First-principles data

crystal; symmetry; theory; specific surface energy [J m-2]
In3 Zn1 Zr2(131) surface; Cmmm, No. 65; r2SCAN meta-GGA; 1.19